AgC8Ti7 in No. 69, closely spaced dopants
functional: DFT-r2SCAN
shortest distance between the two Ag atoms: 3.123 Å